Simulation summary

AuCuPd3 [No. 15] by DFT-r2SCAN -> absorptive part of the interband relative permittivity at 0.5 eV 67, absorptive part of the interband relative permittivity at 0.75 eV 52, absorptive part of the interband relative permittivity at 1 eV 52, absorptive part of the interband relative permittivity at 1.25 eV 35, absorptive part of the interband relative permittivity at 1.5 eV 26, absorptive part of the interband relative permittivity at 2 eV 17